## IrGe in Pnma, No. 62, Ir 4f core-level photoemission, reference: iridium, in space group 225
DFT-r2SCAN results
EB referred to the Fermi level: 59.85 eV
core-electron binding energy shift (ΔCEBE): -0.95 eV
initial-state component of the XPS chemical shift: -1.20 eV
final-state contribution to the core-level shift: 0.25 eV

## rock-salt titanium nitride, N 1s core-level photoemission
DFT-HSE06 results
EB referred to the Fermi level: 397.01 eV